DFT results

MnCo3Ge2 [P-3m1, trigonal], (10-14) surface by r2SCAN → surface energy 1.6 J m⁻²
WCo2Pt [I-4m2, tetragonal], (100) surface, 9.1 Å film by SevenNet-l3i5 (machine-learned potential) → surface energy 2.6 J m⁻²